Computed values

Task: estimate the PET-OMat-S (machine-learned potential) result for Sc₂GaAlN₄ in P4mm.
Answer: volume of the unit cell 83.67 Å³ and number of formula units Z 1

Task: estimate the r2SCAN meta-GGA result for AgAl₅ in P4/mmm.
Answer: volume of the unit cell 96.74 Å³ and number of formula units Z 1

Task: estimate the r2SCAN meta-GGA result for Nb₄Ag₃AuIn₄ in Imm2.
Answer: volume of the unit cell 452.0 Å³ and number of formula units Z 2

Q: What does MACE-MPA-0 (machine-learned potential) give for Ta₃PdPt₂ in P4/mmm?
A: The volume of the unit cell (6 atoms) is 98.09 Å³.